DFT results

r2SCAN+rVV10 gives C22H36N4O12 [P-1, #2] a cell volume V (74 atoms) of 623.1 Å³.